Within r2SCAN meta-GGA, SrAuZn2Al (I4mm) is found to have a D(EF) with spin-orbit interaction of 0.47 per eV per atom.

ScAuIn (P-62m) was studied in r2SCAN meta-GGA, where its second-order elastic constant C11 equals 188 GPa, its second-order elastic constant C12 equals 73.1 GPa, its second-order elastic constant C13 equals 76.3 GPa, its second-order elastic constant C33 equals 127 GPa and its second-order elastic constant C44 equals 67.2 GPa.

Within r2SCAN meta-GGA, Zn4B6O12S (I-43m) is found to have a principal EFG component Vzz at the Zn site of -2.64 ×10²¹ V/m², an EFG asymmetry (Zn) of 0.00, a Zn quadrupolar coupling constant CQ (absolute value) of 7.78 MHz, a maximum zinc nuclear quadrupole resonance (NQR) frequency of 2.33 MHz, a principal EFG component Vzz at the B site of -0.14 ×10²¹ V/m² and an EFG asymmetry (B) of 0.00.

Within r2SCAN meta-GGA, the zinc 2p core state in Ba2ZnO3 (C2/c) (reference: zinc, in space group 194) is found to have a binding energy with respect to the top of the valence band of 1019.77 eV, a core-level shift of -2.03 eV, a core-level shift excluding final-state screening of -3.78 eV and a core-level shift due to final-state effects of 1.75 eV.

Bi4O4I3Cl (Amm2) was studied in r²SCAN+rVV10, where its energy above the ground-state hull equals 12 meV per atom, its cohesive energy (E_coh) equals 3.46 eV/atom, its mass density equals 7.75 g/cm^3 and its formation enthalpy with spin-orbit coupling equals -1.031 eV/atom.

Y2PdGe3 (Pmm2) was studied in r2SCAN meta-GGA, where its mean imaginary part of the interband dielectric function from 800 to 2500 nm equals 28.

Within r²SCAN shifted to the HSE06 gap + SOC, Cs2AcBiS4 (P2/m) is found to have a calculated onset–gap separation (E_onset − E_gap) of 0.38 eV, a threshold energy for direct absorption of 10 per micrometer of 2.79 eV, an α_direct at λ = 589 nm of 0.00 per μm and an ideal solar cell efficiency η (thickness L = 0.5 μm, direct absorption) of 11.2 %.

Within HSE06 hybrid DFT, BaCu3Ti4O12 (Im-3) is found to have a calculated direct gap Eg^dir of 3.28 eV.